Simulation summary

Compound  Symmetry  Method  Result
B4P2AsSb  Cm  GFN1-xTB (tight binding)  volume of the conventional unit cell 213.1 Å³; number of atoms in the cell 16; volume per atom 13.32 Å³
BaCaTe4 (barium calcium telluride)  P4/nbm  DFT-PBEsol  volume of the conventional unit cell 400.8 Å³; number of formula units Z 2; volume per atom 33.40 Å³